DFT results

When CaB2ZrS3O3 (P1) is calculated with r²SCAN, the unit cell volume (Z = 1) is 153.3 Å³ and the volume per atom is 15.33 Å³. We ran r2SCAN+rVV10 on SnY4Sb2 (I-42d) and found that its unit cell volume is 781.8 Å³ and its number of atoms in the cell is 28. When Al2AgNi3Hf2 (P3m1) is calculated with r²SCAN, the volume of the unit cell (Z = 1) is 121.5 Å³ and the volume per atom is 15.19 Å³. We ran r2SCAN+D3(BJ) on Al5PAsSb3 (Imm2) and found that its unit cell volume is 515.1 Å³ and its number of formula units Z is 2. When CO2 (Fm-3m) is calculated with GGA-PBE, the unit cell volume (12 atoms) is 90.79 Å³. When HgBr (I4_1/amd) is calculated with PBEsol+D3(BJ), the unit cell volume is 426.2 Å³ and the number of atoms in the cell is 16. When CoRuCaSi2 (I-4m2) is calculated with GGA-PBEsol, the unit cell volume is 156.3 Å³ and the number of formula units Z is 2. When GaAuZr (Pnma) is calculated with r²SCAN, the volume of the conventional unit cell (Z = 4) is 216.3 Å³ and the volume per atom is 18.02 Å³. When tetragonal CsO2 (I4/mmm) is calculated with MACE-MPA-0 (machine-learned potential), the unit cell volume is 146.4 Å³, the number of formula units Z is 2 and the volume per atom is 24.40 Å³. When GaCdCuS3 (Cm) is calculated with r²SCAN, the cell volume V is 248.4 Å³ and the number of formula units Z is 2. When YPt (Pm-3m) is calculated with r2SCAN+rVV10, the volume of the unit cell is 41.70 Å³, the number of atoms in the cell is 2 and the volume per atom is 20.85 Å³. We ran r2SCAN+rVV10 on Hg2MgSe3 (Imm2) and found that its unit cell volume is 335.3 Å³ and its number of formula units Z is 2. We ran MACE-MPA-0+D3(BJ) (machine-learned potential) on CdClI (P2/m) and found that its cell volume is 181.0 Å³ and its number of formula units Z is 2. We ran MACE-MPA-0 (machine-learned potential) on Ag2CdZrSSe3 (Amm2) and found that its unit-cell volume is 924.6 Å³ and its number of formula units Z is 4. We ran vdW-DF-cx on NbHSe2 (P6_3/mmc) and found that its unit cell volume is 133.8 Å³ and its number of formula units Z is 2. We ran r²SCAN on SmSbS3 (P2_1/c) and found that its unit cell volume (Z = 4) is 485.8 Å³. When CaLaRh2Al4 (Amm2) is calculated with r²SCAN, the unit cell volume (Z = 2) is 321.9 Å³. When Hf5Zr2N7 (C2/m) is calculated with PET-OMAD-S (machine-learned potential), the conventional cell volume is 321.6 Å³, the number of atoms in the cell is 28 and the volume per atom is 11.49 Å³. When Ti4MnGeO12 (Cmmm) is calculated with r2SCAN+U, the unit cell volume (36 atoms) is 362.5 Å³. When Rh4Zr4SbAs3 (P-43m) is calculated with GAM, the unit cell volume is 235.0 Å³ and the number of atoms in the cell is 12. We ran SCAN on K2PtCl6-type TiRb2Cl6 and found that its cell volume (36 atoms) is 982.4 Å³ and its volume per atom is 27.29 Å³. When Zr6C3N2 (C2/m) is calculated with SevenNet-l3i5 (machine-learned potential), the unit cell volume is 309.2 Å³, the number of formula units Z is 2 and the volume per atom is 14.06 Å³. When TlRbS5 (Cm) is calculated with r²SCAN, the unit cell volume is 409.9 Å³ and the number of atoms in the cell is 14. We ran SevenNet-0 (machine-learned potential) on FeMnCs2C6N6 (Fm-3m) and found that its unit cell volume (64 atoms) is 1025 Å³.